Nitrogen substituting for sulfur (N_S) in Ac3Si2S8I (space group C2/c) (site 8f at 0.15 0.1 0.85) was studied in r2SCAN+rVV10 with HSE06 band edges (remark: further charges may be stable), where its emission width at 300 K (electron capture at charge 0) equals 0.52 eV.

Within r2SCAN with HSE06 band edges, vanadium substituting for zinc in Sc2ZnS4 thiospinel (remark: further charges may be stable) is found to have an emission width at 300 K (electron capture at charge +2) of 0.37 eV.

Gd on Mg's site in LiNbO3-type MgTiO3 (space group R3c) was studied in r2SCAN with HSE06 band edges (remark: further charges may be stable), where its emission width at 300 K (hole capture at charge 0) equals 0.64 eV.

Antimony substituting for tellurium (Sb_Te) in ScSiTe3 (space group P-31m) was studied in r2SCAN+rVV10 with HSE06 band edges, where its emission width at 300 K (hole capture at charge -1) equals 0.21 eV.

Silicon substituting for vanadium (Si_V) in zircon-type yttrium vanadate was studied in r2SCAN with HSE06 band edges (remark: further charges may be stable), where its emission width at 300 K (electron capture at charge 0) equals 0.67 eV.

Within r2SCAN with HSE06 band edges, a scandium-on-lithium antisite (Sc_Li) in lithium scandium oxide (space group I41/amd) (remark: further charges may be stable) is found to have an emission width at 300 K (hole capture at charge +1) of 0.60 eV.

Within r2SCAN with HSE06 band edges, a phosphorus-on-gallium antisite (P_Ga) in Al4GaP5 (space group Imm2) is found to have an emission width at 300 K (hole capture at charge +1) of 0.29 eV.

F on O's site in BaGeTeO6 (space group P-6c2) was studied in r2SCAN with HSE06 band edges, where its emission width at 300 K (hole capture at charge 0) equals 0.80 eV.

Within r2SCAN with HSE06 band edges, interstitial Zn in brannerite-type ZnV2O6 (space group C2/m) (remark: further charges may be stable) is found to have an emission width at 300 K (hole capture at charge +1) of 0.48 eV.

Molybdenum substituting for niobium (Mo_Nb) in Wadsley–Roth Nb9O25P (space group I-4) (site 8g at 0.11 0.22 -0.01) was studied in r2SCAN with HSE06 band edges (remark: further charges may be stable; By its imaginary polar vibration the perfect crystal would distort at 0 K, and these numbers are for the undistorted form), where its emission width at 300 K (hole capture at charge 0) equals 0.65 eV.

Chromium substituting for dysprosium (Cr_Dy) in C-type dysprosium sesquioxide (site 8a at 0 0 0) was studied in HSE06, where its emission width at 300 K (electron capture at charge +1) equals 0.70 eV.

Copper substituting for zirconium (Cu_Zr) in tetragonal zirconium(IV) oxide was studied in r2SCAN with HSE06 band edges, where its emission width at 300 K (electron capture at charge -1) equals 0.58 eV.

Within r2SCAN with HSE06 band edges, magnesium substituting for yttrium (Mg_Y) in 2H-CuYO2 (remark: further charges may be stable) is found to have an emission width at 300 K (electron capture at charge 0) of 0.47 eV.

Interstitial O in Li2Ti6O13 (space group C2/m) was studied in r2SCAN with HSE06 band edges, where its emission width at 300 K (electron capture at charge +1) equals 0.88 eV.

Within r2SCAN with HSE06 band edges, titanium substituting for niobium (Ti_Nb) in monoclinic wolframite scandium orthoniobate (remark: further charges may be stable) is found to have an emission width at 300 K (electron capture at charge 0) of 0.68 eV.

An oxygen vacancy defect (Vac_O) in UCaBa2O6 (space group C2/m) (site 8j at 0.04 0.26 0.31) was studied in r2SCAN with HSE06 band edges (remark: further charges may be stable), where its emission width at 300 K (hole capture at charge +1) equals 0.57 eV.

Within r2SCAN with HSE06 band edges, promethium substituting for barium (Pm_Ba) in barium tungsten oxide (space group P21/c) (site 4e at 0.5 0.56 0.85) (remark: further charges may be stable) is found to have an emission width at 300 K (hole capture at charge 0) of 0.70 eV.

Within r2SCAN+rVV10 with HSE06 band edges, Te on Cl's site in GaTeCl (space group Pnnm) is found to have an emission width at 300 K (hole capture at charge -1) of 0.25 eV.

Nitrogen substituting for oxygen (N_O) in columbite-type magnesium metavanadate (site 8d at 0.25 0.36 0.4) was studied in r2SCAN with HSE06 band edges (remark: further charges may be stable), where its emission width at 300 K (hole capture at charge -1) equals 0.59 eV.

Within r2SCAN+rVV10 with HSE06 band edges, an interstitial iron atom (Fe_i) in 2H-tungsten(IV) sulfide (space group P63/mmc) is found to have an emission width at 300 K (hole capture at charge 0) of 0.24 eV.

Cr on Mg's site in Mg3HgSe4 (space group P-43m) was studied in r2SCAN+rVV10 with HSE06 band edges, where its emission width at 300 K (electron capture at charge +1) equals 0.34 eV.

Within r2SCAN with HSE06 band edges, a nitrogen interstitial (N_i) in MoMg3N4 (space group Pmn21) (remark: further charges may be stable) is found to have an emission width at 300 K (electron capture at charge +1) of 0.72 eV.

Chlorine substituting for sulfur (Cl_S) in germanium disulphide (space group I-42d) was studied in r2SCAN with HSE06 band edges, where its emission width at 300 K (hole capture at charge 0) equals 0.55 eV.

Within r2SCAN with HSE06 band edges, ruthenium substituting for indium (Ru_In) in bixbyite diindium trioxide (space group Ia-3) (site 8a at 0 0 0) (remark: further charges may be stable) is found to have an emission width at 300 K (hole capture at charge +1) of 0.48 eV.

Within r2SCAN+rVV10 with HSE06 band edges, fluorine substituting for sulfur (F_S) in diantimony trisulfide (space group P-1) (site 2i at 0.06 0.09 0.38) is found to have an emission width at 300 K (hole capture at charge 0) of 0.47 eV.

Molybdenum substituting for silicon (Mo_Si) in zircon-type hafnium(IV) silicate was studied in HSE06, where its emission width at 300 K (hole capture at charge 0) equals 0.74 eV.

V on Li's site in Cs3LiTi7O16 (space group P1) was studied in r2SCAN with HSE06 band edges (remark: further charges may be stable), where its emission width at 300 K (electron capture at charge +4) equals 0.65 eV.

A silicon-on-carbon antisite (Si_C) in 4H-carborundum (space group P63mc) (site 2a at 0 0 0.19) was studied in HSE06, where its emission width at 300 K (electron capture at charge +1) equals 0.44 eV.

Within r2SCAN+rVV10 with HSE06 band edges, an indium-on-strontium antisite (In_Sr) in In2SrSe4 (space group Fddd) (site 16f at 0.12 0.37 0.12) (remark: further charges may be stable) is found to have an emission width at 300 K (hole capture at charge -1) of 0.30 eV.

O on F's site in ZnTaO3F (space group P-1) was studied in r2SCAN with HSE06 band edges (remark: further charges may be stable), where its emission width at 300 K (electron capture at charge 0) equals 0.73 eV.

Within r2SCAN with HSE06 band edges, lithium substituting for strontium (Li_Sr) in scheelite-type strontium molybdate(VI) (space group I41/a) is found to have an emission width at 300 K (electron capture at charge 0) of 0.73 eV.

Carbon substituting for phosphorus (C_P) in Mg2BaP2 (space group P-3m1) was studied in r2SCAN+rVV10 with HSE06 band edges, where its emission width at 300 K (electron capture at charge 0) equals 0.34 eV.